Calculated properties

## fluorite-type MnF$_2$, start: HSE06
spin-polarised G0W0 from HSE06 results
onset of empty d states above E$_C$ in HSE06-based G0W0: 2.72 eV

## NiNaF$_2$ [P4/mmm], start: HSE06
spin-polarised G0W0 from HSE06 results
onset of empty d states above E$_C$ in HSE06-based G0W0: 0.00 eV